* CuNb₂ (space group No. 139): DFT (r2SCAN) incompressibility 176 GPa
* PdTbAs (space group No. 62): DFT (r2SCAN) optical reflectivity R at 450 nm 45 %, optical reflectivity R at 550 nm 47 %, optical reflectivity R at 633 nm 47 %, optical reflectivity R at 650 nm 47 %
* MgAl2SbAsSe4 (space group P3m1), interstitial H: r2SCAN+rVV10, against HSE06's band edges defect donor level below the conduction band edge 1.21 eV, acceptor ionisation energy (EA − EV) 0.73 eV, distance of the deepest charge transition level from the closer band edge 0.73 eV, H⁺ interstitial formation energy at the valence band edge 0.66 eV
* Ba3ZnAl4 (space group Pmmn): DFT (r2SCAN) C_abs/V of a small sphere in water (400–700 nm) 17 μm²/μm³, C_abs/V of a small sphere in water (700–1350 nm) 4.8 μm²/μm³